According to DFT (r2SCAN), the (130) surface of Zr4SiC2 (Cmcm) has an adsorption energy of intact NH3 (r²SCAN) of -1.10 eV.